DFT results

r2SCAN with HSE06 band edges gives carbon on the nitrogen site (C(N)) in hexagonal Mg3BN3 (space group P63/mmc, hexagonal) (on the 4e position, fractional coordinates 0, 0, 0.08) (remark: further charges may be stable) a number of unpaired electrons in the 0 charge state of 1 and a number of unpaired electrons in the -1 charge state of 0.00.
r²SCAN gives the neutral nitrogen interstitial (N(i)) in hexagonal Ga2In3Ba3 (space group P63/mmc, hexagonal) (32-site supercell, all Δμ = 0 relative to the elemental phases) a ΔE_f of -0.2 eV.
LDA gives monoclinic CaAsN (space group P21/m, monoclinic) (remark: doubtful: it includes the strain energy of another functional's geometry) an enthalpy of formation of -0.8 eV atom⁻¹.
HSE06 gives β-Li3PO4 a calculated electronic band gap of 8.0 eV. Experiment gives Li3PO4 (γ, Pnma) a band gap of 8.0 eV (single crystal).
r²SCAN gives cubic PbAuAs (space group P213, cubic) a polycrystalline Poisson's ratio ν (Hill average) of 0.398, a v_L (polycrystal) of 2.903 km s⁻¹, a polycrystalline shear wave velocity of 1.195 km s⁻¹ and a θ_D^el of 139.9 K.
r²SCAN predicts that monoclinic Al2InP3 (space group Cc, monoclinic) has a clamped-ion permittivity ε_∞ computed with the r2SCAN functional of 7.99.
r²SCAN gives perovskite GaYO3 a compression modulus of 201 GPa.
r²SCAN predicts that Mn2Pt9In (space group P4/mmm) has a mean net atomic charge of Mn from Bader analysis of 1.13 e, a mean net atomic charge of Pt from Bader analysis of -0.38 e and a mean net atomic charge of In from Bader analysis of 1.14 e.
r²SCAN predicts that Ca3Pd4Al2 (space group C2/m) has an imaginary part of the interband dielectric function at 0.5 eV of 78, an imaginary part of the interband dielectric function at 0.75 eV of 52, an imaginary part of the interband dielectric function at 1 eV of 24, an imaginary part of the interband dielectric function at 1.25 eV of 13, an imaginary part of the interband dielectric function at 1.5 eV of 9.0 and an imaginary part of the interband dielectric function at 2 eV of 6.1.
HSEsol predicts that orthorhombic Ge5Si2C (space group Cmm2, orthorhombic) has a density of electronic states g(E) within roughly 0.2 eV on either side of the Fermi level of 0.029 states/eV per atom.
SG4 gives In3Al3Sb2As4 (space group P3m1) (-3% biaxial strain in the (11-20) plane) (remark: doubtful: the gap is so narrow that the bands may be crossed or inverted) a calculated min. direct gap of 0.144 eV.
OFR2 gives TaMnIrNi (space group Pmmm) (remark: doubtful: it includes the strain energy of another functional's geometry) an enthalpy of formation of -0.4 eV atom⁻¹.